{"compound": "GaInScCa", "space_group": "P4mm", "method": "r²SCAN", "distance to the convex hull [meV/atom]": 91, "cohesive energy (E_coh) [eV atom⁻¹]": 3.38, "DOS(EF) [per eV per atom]": 0.49, "Sommerfeld parameter γ from the bare DOS at EF [mJ/(mol K²)]": 4.64, "volumetric mass density [g/cm^3]": 4.84}
{"compound": "Ru4FeIr4", "space_group": "I4/mmm", "method": "PBEsol+DMFT", "electronic specific heat coefficient [mJ/(mol K²)]": 31.122}
{"compound": "AlZnCo2", "space_group": "P4/mmm", "method": "r²SCAN", "distance to the convex hull [meV/atom]": 102, "cohesive energy (E_coh) [eV atom⁻¹]": 3.83, "DOS(EF) [per eV per atom]": 0.54, "Sommerfeld parameter γ from the bare DOS at EF [mJ/(mol K²)]": 5.12, "volumetric mass density [g/cm^3]": 7.51}
{"compound": "AlMn3", "space_group": "P6_3/mmc", "method": "PBEsol+DMFT", "remark": "not the ground state", "electronic specific heat coefficient [mJ/(mol K²)]": 63.96}
{"compound": "SnZn7Y16S32", "space_group": "P-43m", "method": "r²SCAN, harmonic", "first phonon band gap edge ratio from r2SCAN (upper/lower, 1 when there is no gap)": 1, "r2SCAN ZPE [meV/atom]": 35.6, "vibrational contribution to the entropy at 298 K using the r²SCAN functional [J/(mol K)]": 1719}
{"compound": "ordered Hf0.5Zr0.5O2", "space_group": "P-4m2", "method": "harmonic phonons in HSE06 (as a correction to r²SCAN's)", "vibrational entropy at 298 K (HSE06) [J/(mol K)]": 58.5, "heat capacity at 298 K in the harmonic approximation (HSE06) [J/(mol K)]": 56.4, "upper-to-lower edge frequency ratio of the lowest phonon band gap (HSE06, 1 if no gap)": 1, "highest Γ-point phonon frequency without LO-TO splitting (HSE06) [cm-1]": 666, "wavenumber of the largest imaginary mode at the HSE06 level (written as negative, 0 if absent) [cm-1]": 0, "lowest HSE06 optical phonon frequency at Γ (negative if imaginary) [cm-1]": 89}
{"compound": "Pt2Co", "space_group": "I4_1/amd", "method": "r²SCAN", "distance to the convex hull [meV/atom]": 24, "cohesive energy (E_coh) [eV atom⁻¹]": 5.49, "DOS(EF) [per eV per atom]": 0.80, "Sommerfeld parameter γ from the bare DOS at EF [mJ/(mol K²)]": 5.70, "volumetric mass density [g/cm^3]": 17.53, "formation energy with SOC [eV atom⁻¹]": -0.108}
{"compound": "In4PtIrY2", "space_group": "Amm2", "method": "r²SCAN", "distance to the convex hull [meV/atom]": 7, "cohesive energy (E_coh) [eV atom⁻¹]": 4.61, "DOS(EF) [per eV per atom]": 0.51, "Sommerfeld parameter γ from the bare DOS at EF [mJ/(mol K²)]": 9.52, "volumetric mass density [g/cm^3]": 9.69, "formation energy with SOC [eV atom⁻¹]": -0.777}
{"compound": "CsCo2P2", "space_group": "I4/mmm", "system": "-1.6% uniaxial strain along [001]", "method": "PBEsol+DMFT", "electronic specific heat coefficient [mJ/(mol K²)]": 7.645}
{"compound": "double perovskite IrYbSr2O6", "method": "r²SCAN", "distance to the convex hull [meV/atom]": 0.0, "cohesive energy (E_coh) [eV atom⁻¹]": 5.50, "DOS(EF) [per eV per atom]": 0.25, "Sommerfeld parameter γ from the bare DOS at EF [mJ/(mol K²)]": 5.8, "volumetric mass density [g/cm^3]": 7.84, "formation energy with SOC [eV atom⁻¹]": -2.549}
{"compound": "Pd6GaAl2", "space_group": "P42/mnm", "method": "r²SCAN", "distance to the convex hull [meV/atom]": 48, "cohesive energy (E_coh) [eV atom⁻¹]": 4.57, "DOS(EF) [per eV per atom]": 0.33, "Sommerfeld parameter γ from the bare DOS at EF [mJ/(mol K²)]": 6.93, "volumetric mass density [g/cm^3]": 9.75}
{"compound": "PtTbSb", "space_group": "F-43m", "method": "r²SCAN", "isochoric heat capacity CV at T = 50 K [J/(mol K)]": 33.6, "isochoric heat capacity CV at T = 100 K [J/(mol K)]": 58.8, "isochoric heat capacity CV at T = 200 K [J/(mol K)]": 70.2, "isochoric heat capacity CV at T = 298 K [J/(mol K)]": 72.6, "isochoric heat capacity CV at T = 600 K [J/(mol K)]": 74.4, "isochoric heat capacity CV at T = 1000 K [J/(mol K)]": 74.7}